First-principles data

We ran DFT-PBEsol on rhombohedral Pb$_{4}$SSe$_{2}$Te (R3m, no. 160) and found that its cell volume V (hexagonal axes) is 692.2 Å³, its number of formula units Z is 3 and its volume per atom is 28.84 Å³.
When orthorhombic Si$_{2}$GeN$_{4}$ (Imma, no. 74) is calculated with DFT-PBEsol, the cell volume (28 atoms) is 249.4 Å³ and the volume per atom is 8.907 Å³.
When orthorhombic titanium trialuminide (Cmmm, no. 65) is calculated with LAK, the unit cell volume is 128.8 Å³, the number of formula units Z is 2 and the volume per atom is 16.11 Å³.
We ran DFT (r2SCAN) on rhombohedral copper(I) hexafluoroantimonate (R-3, no. 148) and found that its cell volume V (hexagonal axes, 24 atoms) is 357.4 Å³.
When MnZr2TiS6 (R3) is calculated with DFT (r2SCAN), the unit-cell volume (hexagonal axes, Z = 3) is 608.1 Å³ and the volume per atom is 20.27 Å³.
We ran DFT (r2SCAN) on trigonal InGaAs$_{2}$ (P3m1, no. 156) and found that its unit-cell volume is 102.5 Å³ and its number of formula units Z is 1.
We ran DFT-PBEsol on hexagonal titanium monotelluride (P-6m2, no. 187) and found that its volume of the conventional unit cell is 40.81 Å³ and its number of formula units Z is 1.
When cubic Ba$_{2}$TlNbO$_{6}$ (Fm-3m, no. 225) is calculated with PBE0, the cell volume V (40 atoms) is 592.0 Å³.
When tetragonal NaLaGe$_{2}$O$_{6}$ (I-42m, no. 121) is calculated with DFT (r2SCAN), the unit cell volume (20 atoms) is 213.1 Å³ and the volume per atom is 10.65 Å³.
When cubic Zn$_{2}$Y (Fd-3m, no. 227) is calculated with DFT-PBEsol, the cell volume (24 atoms) is 438.6 Å³.
When trigonal CaMg$_{2}$SbAs (P3m1, no. 156) is calculated with DFT-PBEsol, the unit-cell volume is 126.8 Å³, the number of formula units Z is 1 and the volume per atom is 25.37 Å³.
When WRu4NiAl2 (R-3m) is calculated with r2SCAN+rVV10, the volume of the conventional unit cell (hexagonal axes) is 320.4 Å³ and the number of formula units Z is 3.
When monoclinic Na$_{2}$CdGe$_{2}$S$_{6}$ (Cc, no. 9) is calculated with r2SCAN+D3, the unit-cell volume is 1040 Å³ and the number of atoms in the cell is 44.
We ran DFT (r2SCAN) on Be2Ge2AsP3 (Pc) and found that its unit cell volume (16 atoms) is 288.5 Å³.
When rhombohedral CoRh$_{2}$IrS$_{6}$ (R-3, no. 148) is calculated with DFT (r2SCAN), the volume of the unit cell (hexagonal axes, 30 atoms) is 505.5 Å³ and the volume per atom is 16.85 Å³.
We ran DFT (r2SCAN) on Ca2In (Pnma) and found that its conventional cell volume is 385.2 Å³ and its number of atoms in the cell is 12.